Calculated properties

1. ScGaO3 (P63/mmc): DFT (r2SCAN) net magnetic moment 0.00 μB per formula unit
2. MgH5AsO6 (P1, #1): r2SCAN+rVV10 net magnetic moment 0.00 μB per formula unit
3. Eu2TeF2 (I4/mmm, #139): DFT (r2SCAN) (remark: the magnetic order is undecided) net magnetic moment 14.0 μB per formula unit
4. iron digermanide (I4/mcm, #140): BEEF-vdW (remark: other calculations of this phase find no net moment) net magnetic moment 1.15 μB per formula unit
5. PdCoFe2 (I4/mmm, #139): DFT (PBE) (remark: another spin order may be lower) net magnetic moment 7.41 μB per formula unit
6. RbIn2Cl2F5 (I4/mmm): r2SCAN+rVV10 net magnetic moment 0.00 μB per formula unit
7. Mn3O6S (R3, #146): r2SCAN+U net magnetic moment 0.00 μB per formula unit
8. KCuMoO5H (Pnma, #62): DFT (r2SCAN) net magnetic moment 0.00 μB per formula unit
9. Au2EuP2 (I4/mmm, #139): DFT (r2SCAN) net magnetic moment 0.00 μB per formula unit
10. EuCaLi2F8 (I-4, #82): DFT (r2SCAN) net magnetic moment 5.00 μB per formula unit
11. GaInSe2 (R3m, #160): DFT (r2SCAN) net magnetic moment 0.00 μB per formula unit
12. SnZrO4 (Cmmm, #65): DFT (r2SCAN) net magnetic moment 0.00 μB per formula unit
13. AlZrRu2 (P4/mmm, #123): DFT (r2SCAN) net magnetic moment 0.00 μB per formula unit
14. Be2MgSe3 (Cmc2_1, #36): r2SCAN+rVV10 net magnetic moment 0.00 μB per formula unit
15. orthorhombic perovskite lanthanum chromite: DFT (PBEsol) (remark: not the ground state) net magnetic moment 3.0 μB per formula unit
16. Al3Ga (Pm-3m, #221): DFT (r2SCAN) net magnetic moment 0.00 μB per formula unit
17. ytterbium oxychloride (R-3m, #166): r2SCAN+rVV10 (remark: the magnetic order is undecided) net magnetic moment 1.00 μB per formula unit
18. NaRbSiF6 (F-43m, #216): DFT (r2SCAN) net magnetic moment 0.00 μB per formula unit
19. PdRe3 (P6_3/mmc, #194): DFT (r2SCAN) net magnetic moment 0.00 μB per formula unit
20. Sc3Tl (P63/mmc): DFT (r2SCAN) net magnetic moment 1.94 μB per formula unit
21. tetragonal strontium stannate (I4/mcm, #140): hybrid DFT (HSE06) net magnetic moment 0.00 μB per formula unit
22. MoTeSe (P63mc): r2SCAN+rVV10 net magnetic moment 0.00 μB per formula unit
23. RuMnScSi2 (I-4m2, #119): hybrid DFT (HSE06) net magnetic moment 3.01 μB per formula unit
24. CdDyCsSe3 (Cmcm, #63): DFT (r2SCAN) (remark: 4f moments left out) net magnetic moment 0.00 μB per formula unit